Simulation summary

According to PBEsol, WTiO4 in P-4m2 has a unit cell volume of 58.19 Å³ and a number of formula units Z of 1. At the r2SCAN level, monoclinic In5P3As2 in #5 shows a unit cell volume of 536.1 Å³ and a number of formula units Z of 2. At the PBEsol level, rhombohedral GaIr3B in #166 shows a unit cell volume (hexagonal axes) of 403.4 Å³ and a number of formula units Z of 6. According to r2SCAN+rVV10, tetragonal Hg2Ag2BaO4 in #125 has a unit cell volume (Z = 2) of 323.3 Å³. According to r2SCAN+D4, triclinic La(OH)3·H2O in #1 has a unit cell volume of 95.30 Å³ and a number of formula units Z of 1. According to PET-OMat-S (machine-learned potential), rhombohedral MoV3O6 in #146 (remark: doubtful: it relaxed to a cell whose proportions differ from the given one's by over 8%) has a unit cell volume (hexagonal axes, 30 atoms) of 335.7 Å³ and a volume per atom of 11.19 Å³. According to r2SCAN+rVV10, Ta2AsTe2 in R-3m has a unit cell volume (hexagonal axes, 30 atoms) of 693.9 Å³ and a volume per atom of 23.13 Å³. According to rev-vdW-DF2, monoclinic Ba4TeSe3S4 in #8 has a unit cell volume of 737.9 Å³, a number of atoms in the cell of 24 and a volume per atom of 30.75 Å³. At the r2SCAN level, rhombohedral V7O12 in #148 shows a unit cell volume (hexagonal axes) of 546.1 Å³ and a number of formula units Z of 3. At the SevenNet-0 (machine-learned potential) level, orthorhombic ZnMgO2 in #26 shows a unit cell volume of 98.72 Å³ and a number of formula units Z of 2. At the MACE-MPA-0 (machine-learned potential) level, tetragonal Ti2SrC2 in #139 shows a unit cell volume of 171.8 Å³, a number of atoms in the cell of 10 and a volume per atom of 17.18 Å³. At the MACE-MPA-0+D3(BJ) (machine-learned potential) level, fergusonite lutetium niobate shows a unit cell volume (Z = 4) of 285.8 Å³.